Computed values

LiSr2Mg2N3 [P63/mmc]
functional: r²SCAN+rVV10
unit cell volume (Z = 2): 227.8 Å³

tetragonal InCo2Fe [P4/mmm, no. 123]
functional: MACE-MPA-0 (machine-learned potential)
unit cell volume: 54.05 Å³
number of atoms in the cell: 4
volume per atom: 13.51 Å³

cubic Ga6InAlSb8 [F-43m, no. 216]
functional: PET-OMat-S (machine-learned potential)
unit cell volume: 1974 Å³
number of formula units Z: 4

cubic Laves phase Co2Ta
functional: DFT (LDA)
unit cell volume (Z = 8): 285.1 Å³

rhombohedral In2TaTi2C2 [R-3m, no. 166]
functional: DFT (PBEsol)
unit cell volume (hexagonal axes, 21 atoms): 312.1 Å³

orthorhombic thallium selenate [Pnma, no. 62]
functional: vdW-DF2
unit cell volume: 581.3 Å³
number of formula units Z: 4
volume per atom: 20.76 Å³

orthorhombic GaBaCsTe3 [Cmcm, no. 63]
functional: r²SCAN+rVV10
unit cell volume (Z = 4): 1014 Å³

chalcopyrite silver indium telluride
functional: DFT (r2SCAN)
unit cell volume: 544.8 Å³
number of formula units Z: 4